Simulation summary

AlP (Pbam) / DFT (r2SCAN) / reflectance at a wavelength of 58.4 nm from time-dependent density functional theory: 4.8 % / reflectance at a wavelength of 30.4 nm from time-dependent density functional theory: 0.15 % / TDDFT absorption depth at 58.4 nm: 59.6 nm / TDDFT absorption depth at 30.4 nm: 318.2 nm
Cr2AlC MAX phase, dilute-limit Te incorporation / DFT (r2SCAN) (remark: it replaces Al) / dissolution enthalpy under solute-saturated conditions: 2.32 eV / solute-induced volume change: 6.2 Å³ per solute atom
LaYAuGa (F-43m) / DFT (r2SCAN) / CIE 1976 lightness: 79 / CIE a*: -5 / yellowness (b*): -1 / metric chroma C*ab: 5
NpNF (Pmmn) / DFT (r2SCAN) / energy above the hull (EAH): 0.0 meV/atom / E_coh: 6.12 eV per atom / density ρ: 10.33 g/cm³ / formation energy E_f calculated with spin–orbit coupling (SOC): -2.767 eV per atom